DFT results

In5 Nb1 Ru6 (Cmmm) / DFT (r2SCAN) / unscreened plasma energy of free electrons: 4.16 eV / least unscreened plasma energy over polarisations: 3.74 eV / lowest plasmon: 16.78 eV / sunlight absorbed by an opaque piece: 47 % / daylight through a 10 nm film: 21 % / width of hyperbolic range: 0.00 eV
cinnabar (mercury sulfide) (P3221), Hg on the S site (HgS) / r2SCAN+rVV10 with HSE06 band edges (remark: further charges may be stable) / unpaired electrons (charge +2): 0.00 / unpaired electrons (charge 0): 0.00 / unpaired electrons (charge -1): 1 / unpaired electrons (charge -2): 0.00
Al2 B1 Ga2 N5 (Imm2) / DFT (PBEsol) / hole mass (harmonic mean over directions): 0.637 m_e / shear modulus (Hill average): 123.4 GPa / Young's modulus (Hill average): 311.4 GPa / Poisson's ratio (Hill average): 0.262 / Vickers hardness (empirical estimate): 18.63 GPa
Li3DySb2 (P-3m1), Mg on Li's site, site 2d at 1/3 2/3 0.15, in the growth that favours it most / r2SCAN with HSE06 band edges / formation energy with Fermi level in mid gap: 0.37 eV
As1 Nb1 Se5 (P21/m) / r2SCAN+rVV10 / band centre from the Fermi level (filled shells, Se 4p): -3.49 eV
FeSiO3 (ferrous metasilicate) (Pbca) / hybrid DFT (HSE06) / sizes of the largest moments within atomic spheres (Fe): 3.49 μB
Mo7 V1 (P4/mmm) / DFT (PBEsol) / volume: 15.0 Å³ per atom
La3SbS6 (Cmc21), Sb on La's site, site 8b at 0.19 0.4 0.08 / r2SCAN+rVV10 with HSE06 band edges (remark: further charges may be stable) / unpaired electrons (charge +2): 0.00 / unpaired electrons (charge +1): 1 / unpaired electrons (charge 0): 0.00
P-3m1 Ag2BaS2 (0001)/F-43m SiGe (110) / r2SCAN+rVV10 with HSE06 band edges / valence offset (film less substrate): -0.777 eV / conduction offset (film less substrate): 0.201 eV
Ag2 Sc1 Sr1 (P4/mmm) / DFT (r2SCAN) / electrons per atom (filled shells, Sc 3d): 1.9 / band centre from the Fermi level (filled shells, Sc 3d): -1.61 eV / electrons per atom (filled shells, Ag 4d): 9.8 / band centre from the Fermi level (filled shells, Ag 4d): -5.17 eV
Li2 Mn3 Pu1 S6 (C2/m) / DFT (r2SCAN) / electron density of states mass: 5.4 m_e / effective density of conduction states at 300 K: 3.1e+20 per cm³ / distance to the next conduction band of its spin: 0.19 eV / hole mass: 1.7 m_e / hole density of states mass: 5.5 m_e / effective density of valence states at 300 K: 3.2e+20 per cm³
Cd2 Mg3 S3 Se2 (Imm2), +0.8% equibiaxial strain in (010) / hybrid DFT (HSE06) / theoretical band gap: 2.84 eV
C9 F1 Si9 (P3m1) / r2SCAN+rVV10 / magnetic moment: 0.00 μB per atom
Fe1 O8 P2 Te1 (P-1) / r2SCAN+U / shear modulus: 16.6 GPa / Young's modulus: 38.4 GPa / Poisson ratio: 0.16 / density: 3.66 g/cm³ / hydrostatic bulk modulus: 14.4 GPa / universal anisotropy index: 2.8
Ge4 Ni3 Pt1 Ti4 (P-43m) / hybrid DFT (HSE06) / bulk modulus: 166 GPa
Al1 Pd1 Ti1 (10-10) surface (P63/mmc), film thickness 11.5 Å / MACE-MPA-0 (machine-learned potential) / surface energy: 1.76 J/m²